formula	symmetry	system	functional	result
MgBa2F6	#14	-	r2SCAN	electron mass (at 5° from a) 0.52 m_e; electron mass (along b) 0.55 m_e; electron mass (at 5° from the normal to the ab plane) 0.56 m_e
Sc2Ba3TeO9	#186	-	r2SCAN	field gradient Vzz (Te) -1.21 ×10²¹ V/m²; field gradient's asymmetry (Te) 0.00
beryllium bromide (BeBr2)	#72	-	r²SCAN+rVV10	vibrational free energy (50 K) 41 meV/atom; vibrational free energy (100 K) 36 meV/atom; vibrational free energy (200 K) 14 meV/atom; vibrational free energy (298 K) -17 meV/atom; vibrational free energy (600 K) -153 meV/atom; vibrational free energy (1000 K) -390 meV/atom
Au(SeO3)Cl	P-1	S on O's site, site 2i at 0.09 0.0 0.68, in equilibrium with the phases into which the crystal would decompose	r²SCAN+rVV10 with HSE06 band edges	formation energy with Fermi level in mid gap 4.59 eV